First-principles data

LiZrRuSn (F-43m) was studied in r²SCAN, where its magnetic moment per formula unit equals 0.00 μB.